We ran r2SCAN+U on monoclinic As2 Cr1 O8 Sr1 (No. 12) and found that its bulk modulus is 70 GPa.
When monoclinic Hf7 Mg16 Mo1 O32 (No. 12) is calculated with DFT (r2SCAN), the bulk modulus is 144 GPa.
When CdGeN2 (Pna21) is calculated with DFT (r2SCAN), the bulk modulus is 163 GPa.
When orthorhombic Ca1 O3 Sr2 (No. 70) is calculated with DFT (r2SCAN), the bulk modulus is 99 GPa.
When TmNi2RuBe2 (Cmmm) is calculated with DFT (LDA), the bulk modulus is 175 GPa.
We ran DFT (r2SCAN) on trigonal Hf3 Ir1 Zn2 (No. 164) and found that its bulk modulus is 153 GPa.
We ran DFT-PBEsol on orthorhombic dinickel silicide (No. 62) and found that its bulk modulus is 219 GPa. Experimentally, it has a bulk modulus of 147 GPa (Pbnm, third-order Birch-Murnaghan fit to 75 GPa, X-ray diffraction).
When trigonal Cd1 Mg1 Sb2 Sr3 Te2 (No. 156) is calculated with r2SCAN+rVV10, the bulk modulus is 40 GPa.